DFT results

SevenNet-0 (machine-learned potential) run on monoclinic SnGeSTe [Cm, monoclinic] (remark: doubtful: it relaxed to a cell whose proportions differ from the given one's by over 8%) finished: lowest optical phonon at the zone centre (negative if imaginary) = 35.76 cm⁻¹
r2SCAN run on tetragonal YSc2AuN [P4/mmm, tetragonal] finished: mean interband ε2 from 800 to 2500 nm = 18
HSE06 run on monoclinic HfZr3Si4 [Pm, monoclinic] finished: theoretical band gap with spin-orbit coupling = 0.00 eV
r2SCAN run on tetragonal Rb2MgCl4 [I4/mmm, tetragonal] finished: lowest optical phonon at the zone centre (negative if imaginary) = 55.47 cm⁻¹, mean electronic relative permittivity = 2.481, long-wavelength refractive index (mean over directions) = 1.575, birefringence (extraordinary less ordinary index) = -0.011
r2SCAN run on orthorhombic Y2AsO [Pmmn, orthorhombic] finished: unscreened plasma energy of free electrons = 2.23 eV, least unscreened plasma energy over polarisations = 0.25 eV, lowest plasmon = 0.82 eV, interband onset = 0.85 eV, width of clear window above plasmon = 0.03 eV, sunlight absorbed by an opaque piece = 68 %
PET-MAD-S 1.6 (machine-learned potential) run on monoclinic Ba2PtI [P21/m, monoclinic] finished: energy of formation = -1.39 eV per atom
r2SCAN run on Rb2NiOs3O12 [C2] finished: sizes of spin moments (with spin-orbit coupling, Ni) = 1.39 μB, sizes of spin moments (with spin-orbit coupling, Os) = 0.15 μB
r2SCAN run on Ca2TiO(PO4)2 [Cc] finished: energy of formation = -3.06 eV per atom